First-principles data

Calculations on CrAsO4 (space group P-421m) with PBEsol, harmonic yield a PBEsol first phonon gap edge ratio (upper/lower, 1 if gapless) of 1.11, a PBEsol zero-point energy of 78.1 meV atom⁻¹, a PBEsol vibrational entropy S_vib at 298 K of 87.0 J/(mol K) and a PBEsol harmonic phonon heat capacity CV at 298 K of 106.2 J/(mol K). In the lab, CrAsO4 (phase not stated) shows a heat capacity of 119.1 J/(mol K) (298.15 K).
Calculations on NaTl3Te4 (space group I422) (element: Na) with PBEsol, harmonic yield a PBEsol first phonon gap edge ratio (upper/lower, 1 if gapless) of 1.2, a PBEsol zero-point energy of 13.6 meV atom⁻¹, a PBEsol vibrational entropy S_vib at 298 K of 438.4 J/(mol K), a Na-projected mean phonon frequency from PBEsol of 86 cm-1, a mean force constant of Na (PBEsol) of 10 N/m and a single-axis r.m.s. vibration amplitude of sodium at 0 K calculated with the PBEsol functional of 0.0965 angstrom.
Calculations on CuCoMn2O6 (space group P1) with PBEsol, harmonic yield a PBEsol first phonon gap edge ratio (upper/lower, 1 if gapless) of 1, a PBEsol zero-point energy of 67.4 meV atom⁻¹, a PBEsol vibrational entropy S_vib at 298 K of 175 J/(mol K) and a PBEsol harmonic phonon heat capacity CV at 298 K of 191 J/(mol K).
With PBEsol, harmonic, we obtain for BaPt (space group P63/mmc) a PBEsol first phonon gap edge ratio (upper/lower, 1 if gapless) of 1, a PBEsol zero-point energy of 14.8 meV atom⁻¹ and a PBEsol vibrational entropy S_vib at 298 K of 102.0 J/(mol K).
With PBEsol, harmonic, we obtain for RbAc2CuTeSe3 (space group Cmcm) (element: Rb) a PBEsol first phonon gap edge ratio (upper/lower, 1 if gapless) of 1, a PBEsol zero-point energy of 18.2 meV atom⁻¹, a PBEsol vibrational entropy S_vib at 298 K of 376.8 J/(mol K), a Rb-projected mean phonon frequency from PBEsol of 56 cm-1, a mean force constant of Rb (PBEsol) of 17 N/m and a single-axis r.m.s. vibration amplitude of rubidium at 0 K calculated with the PBEsol functional of 0.0606 angstrom.
Calculations on La3Ga (space group Pm-3m) (at: R) with PBEsol, harmonic yield a PBEsol first phonon gap edge ratio (upper/lower, 1 if gapless) of 1, a PBEsol zero-point energy of 13.4 meV atom⁻¹, a PBEsol vibrational entropy S_vib at 298 K of 213.6 J/(mol K) and a lowest phonon frequency at the R point (PBEsol, imaginary frequencies given as negative) of 32 cm-1.
Calculations on Pd3AuH (space group Pm-3m) with PBEsol, harmonic yield a PBEsol first phonon gap edge ratio (upper/lower, 1 if gapless) of 1.25, a PBEsol zero-point energy of 35.7 meV atom⁻¹, a PBEsol vibrational entropy S_vib at 298 K of 165.5 J/(mol K) and a PBEsol harmonic phonon heat capacity CV at 298 K of 113.5 J/(mol K).
With PBEsol, harmonic, we obtain for CaSn3 (space group Pm-3m) a PBEsol first phonon gap edge ratio (upper/lower, 1 if gapless) of 1.41, a PBEsol zero-point energy of 18.6 meV atom⁻¹ and a PBEsol vibrational entropy S_vib at 298 K of 183.6 J/(mol K).
With PBEsol, harmonic, we obtain for BeHfF6 (space group P1) a PBEsol first phonon gap edge ratio (upper/lower, 1 if gapless) of 1.1, a PBEsol zero-point energy of 64.9 meV atom⁻¹ and a PBEsol vibrational entropy S_vib at 298 K of 169.6 J/(mol K).
With PBEsol, harmonic, we obtain for LuY2O4I (space group Cmc2_1) a PBEsol first phonon gap edge ratio (upper/lower, 1 if gapless) of 1.06, a PBEsol zero-point energy of 51.7 meV atom⁻¹ and a PBEsol vibrational entropy S_vib at 298 K of 204.8 J/(mol K).
Calculations on Li9Y (space group R-3m) (element: Y) with PBEsol, harmonic yield a PBEsol first phonon gap edge ratio (upper/lower, 1 if gapless) of 1, a PBEsol zero-point energy of 36.9 meV atom⁻¹, a PBEsol vibrational entropy S_vib at 298 K of 298 J/(mol K), an Y-projected mean phonon frequency from PBEsol of 94 cm-1 and a mean force constant of Y (PBEsol) of 66 N/m.
With PBEsol, harmonic, we obtain for Tl2ZnSnSe4 (space group I-42m) a PBEsol first phonon gap edge ratio (upper/lower, 1 if gapless) of 1.12, a PBEsol zero-point energy of 19.4 meV atom⁻¹ and a PBEsol vibrational entropy S_vib at 298 K of 388.8 J/(mol K).